Computed values

* RbTl₂ZnCl₅ (space group I4/mcm, no. 140): r2SCAN+rVV10 electron density-of-states effective mass 0.74 m_0, conduction-band effective DOS at room temperature 1.6e+19 per cm³, CB1–CB2 separation 0.16 eV, mh 1.1 m_0, density of states effective mass of holes 3.4 m_0, valence-band effective DOS at room temperature 1.6e+20 per cm³
* CaCu (space group P6₃/mmc, no. 194): r2SCAN+rVV10 ε′(633 nm) -10, imaginary part of the dielectric function at 633 nm 5.9
* InHfF5 (space group P21/c): r²SCAN Vzz at the In nucleus -1.94 ×10²¹ V/m², EFG asymmetry parameter η at the In site 0.51, magnitude of CQ(In) 36.2 MHz, highest In NQR frequency 5.90 MHz, Vzz at the Hf nucleus -15.3 ×10²¹ V/m², EFG asymmetry parameter η at the Hf site 0.33
* Tl3LaIn6Sn6Te18 (space group R32): r2SCAN+rVV10 volume per atom 36.4 Å³/atom
* Tl4TeSe2 (space group Cmcm): r2SCAN+rVV10 total solar absorptance of an opaque surface 62 %, T_lum (film thickness 10 nm) 44 %, energy width ΔE of the hyperbolic window 0.00 eV, mean imaginary part of the interband dielectric function from 800 to 2500 nm 11
* CaTi₂Se₅ (space group C2, no. 5): r²SCAN DOS within ~0.4 eV of EF 0.176 states/eV per atom
* ScTiMo2C3 (space group Cm): r²SCAN shear modulus 115 GPa, modulus of elasticity 288 GPa, Poisson's ratio (μ) 0.25, crystallographic density Dx 6.25 g/cc, B 192 GPa, AU 0.20
* Sn3Ge12Si (space group R3m): SevenNet-l3i5 (machine-learned potential) C44 19.96 GPa, Poisson's ratio (Voigt–Reuss–Hill average) 0.326, empirically predicted hardness HV 3.259 GPa, longitudinal sound velocity vl (polycrystalline) 4.042 km/s, transverse acoustic velocity vT in polycrystalline form 2.055 km/s, Debye characteristic temperature from elastic data 232.9 K